DFT results

At the r²SCAN level, SrAcOsO₆ (space group P3̄1c, trigonal) shows a ΔE_hull of 97 meV per atom, an atomisation energy per atom of 5.66 eV atom⁻¹, an electronic DOS g(E_F) of 0.50 per eV per atom, a γ_bare of 10.53 mJ/(mol K²), a density of 7.15 g cm⁻³ and a formation energy with SOC of -2.273 eV atom⁻¹.

According to r²SCAN, La₂Ni₄CuAs₃ (space group P4̄m2, tetragonal) has a ΔE_hull of 29 meV per atom, an atomisation energy per atom of 4.70 eV atom⁻¹, an electronic DOS g(E_F) of 0.48 per eV per atom, a γ_bare of 11.3 mJ/(mol K²) and a density of 8.01 g cm⁻³.

At the PBEsol+DMFT level, WV₂CN₂ (space group I4/mmm, tetragonal) shows a Sommerfeld coefficient γ of 18.204 mJ/(mol K²).

At the PBEsol+DMFT level, Sc₄PdPt₃ (space group R3̄m, rhombohedral) (lattice fixed to that of Sc₄PdNi₃) shows a Sommerfeld coefficient γ of 11.944 mJ/(mol K²).

According to r²SCAN, Ti₈Al₂C₃N₃ (space group P3̄m1, trigonal) has a ΔE_hull of 23 meV per atom, an atomisation energy per atom of 6.38 eV atom⁻¹, an electronic DOS g(E_F) of 0.38 per eV per atom, a γ_bare of 14.4 mJ/(mol K²) and a density of 4.59 g cm⁻³.

At the r²SCAN level, MnFeSi₂ (space group P2₁, monoclinic) shows a ΔE_hull of 37 meV per atom, an atomisation energy per atom of 4.60 eV atom⁻¹, an electronic DOS g(E_F) of 0.50 per eV per atom, a γ_bare of 4.72 mJ/(mol K²) and a density of 6.11 g cm⁻³.

At the r²SCAN level, LaCo9Ge4 (space group I4/mcm) shows a ΔE_hull of 25 meV per atom, an atomisation energy per atom of 4.62 eV atom⁻¹, an electronic DOS g(E_F) of 0.61 per eV per atom, a γ_bare of 20.2 mJ/(mol K²) and a density of 8.52 g cm⁻³.

According to r²SCAN, Ba₂GdCu₃O₇ (space group Pmmm, orthorhombic) has a ΔE_hull of 6 meV per atom, an atomisation energy per atom of 5.08 eV atom⁻¹, an electronic DOS g(E_F) of 0.20 per eV per atom, a γ_bare of 6.2 mJ/(mol K²) and a density of 7.02 g cm⁻³.

At the r²SCAN+rVV10 level, a-Si₀.₇₃H₀.₂₇ (mass density 2.090 g cm⁻³) (remark: a learned potential made the glass) shows a vibrational entropy (300 K) of 2.02 k_B per atom and a phonon zero-point energy of 99.2 meV per atom.

According to PBEsol+DMFT, TiAlSi (space group P6̄2m, hexagonal) (lattice fixed to that of ScAlSi) has a Sommerfeld coefficient γ of 7.992 mJ/(mol K²).

At the r²SCAN level, LaPdSi (space group I41md) shows a ΔE_hull of 0.0 meV per atom, an atomisation energy per atom of 5.22 eV atom⁻¹, an electronic DOS g(E_F) of 0.57 per eV per atom, a γ_bare of 4.05 mJ/(mol K²) and a density of 6.75 g cm⁻³.

According to r²SCAN, V₈C₇ (space group P4₃32, cubic) has a S_vib(50 K) of 3 J/(mol K), a S_vib(100 K) of 26 J/(mol K), a S_vib(200 K) of 110 J/(mol K), a S_vib(298 K) of 196 J/(mol K), a S_vib(600 K) of 406 J/(mol K) and a S_vib(1000 K) of 585 J/(mol K).

According to r²SCAN, V3Al2N (space group P4132) has an atomisation energy per atom of 5.04 eV atom⁻¹, an electronic DOS g(E_F) of 0.39 per eV per atom, a γ_bare of 5.58 mJ/(mol K²) and a density of 5.13 g cm⁻³.

According to PBEsol+DMFT, Ba₂IrNiZn₆ (space group R3̄m, rhombohedral) has a Sommerfeld coefficient γ of 8.09 mJ/(mol K²).

According to r²SCAN+rVV10, oxammite ((NH₄)₂C₂O₄·H₂O) has a S_vib(100 K) of 61 J/(mol K), a S_vib(200 K) of 141 J/(mol K), a S_vib(298 K) of 209 J/(mol K), a S_vib(600 K) of 376 J/(mol K) and a S_vib(1000 K) of 542 J/(mol K).

According to r²SCAN, IrSn4 (space group P3121) has a S_vib(50 K) of 29.0 J/(mol K), a S_vib(100 K) of 83.0 J/(mol K), a S_vib(200 K) of 158.5 J/(mol K), a S_vib(298 K) of 206.5 J/(mol K), a S_vib(600 K) of 292.0 J/(mol K) and a S_vib(1000 K) of 355.5 J/(mol K).

At the PBEsol+DMFT level, Nb₄B₂SnGe (space group P6̄m2, hexagonal) shows a Sommerfeld coefficient γ of 10.136 mJ/(mol K²).

At the r²SCAN level, Sc₂Mg₅In (space group Amm2, orthorhombic) shows a ΔE_hull of 24 meV per atom, an atomisation energy per atom of 2.53 eV atom⁻¹, an electronic DOS g(E_F) of 0.58 per eV per atom, a γ_bare of 10.96 mJ/(mol K²) and a density of 3.03 g cm⁻³.

According to PBEsol+DMFT, Heusler TiNi₂Ga (space group Fm3̄m, cubic) has a Sommerfeld coefficient γ of 10.448 mJ/(mol K²).

At the r²SCAN level, Mg₃BN₃ (space group P4/mmm, tetragonal) shows a standard entropy at 298.15 K of 104.09 J/(mol K).

At the a learned potential, quasi-harmonic to first order, at constant pressure, without any electrons' part, on a structure that the potential relaxed and DFT didn't level, Zr₄O (space group Cmce, orthorhombic) shows a heat capacity at constant pressure at 300 K by a learned potential of 113.5 J/(mol K).

According to PET-OMAD-S (machine-learned potential), SbInSe2 (space group R-3m) has a lowest ω_opt(Γ) (< 0 if imaginary) of 64.09 cm-1, a mean coefficient of linear thermal expansion at T = 300 K of 11.88 10⁻⁶/K, a Grüneisen γ(300 K) of 1.142, a heat capacity at constant pressure (300 K) of 99.16 J/(mol K) and a standard entropy at 298.15 K of 189.56 J/(mol K).

According to r²SCAN, Ba₃Pt₂Ga₂ (space group Immm, orthorhombic) has a ΔE_hull of 70 meV per atom, an atomisation energy per atom of 4.05 eV atom⁻¹, an electronic DOS g(E_F) of 0.58 per eV per atom, a γ_bare of 9.59 mJ/(mol K²), a density of 7.59 g cm⁻³ and a formation energy with SOC of -0.721 eV atom⁻¹.

At the PBEsol level, cubic Ca2Sn (space group Fm-3m) shows a lowest ω_opt(Γ) (< 0 if imaginary) of 146.7 cm-1, a mean coefficient of linear thermal expansion at T = 300 K of 14.14 10⁻⁶/K, a Grüneisen γ(300 K) of 1.218, a heat capacity at constant pressure (300 K) of 73.35 J/(mol K) and a standard entropy at 298.15 K of 116.82 J/(mol K).